First-principles data

Compound & Space group & System & Method & Result \\
\hline
Hf$_{2}$InN & R$\bar{3}$m, #166 & - & SCAN+rVV10 & density of states within about 0.4 eV of the Fermi level 0.367 states/eV per atom \\
Mg5Rh2 & P63/mmc & (10-11) surface, ending in Mg over 2 Rh & r2SCAN & work function 3.65 eV \\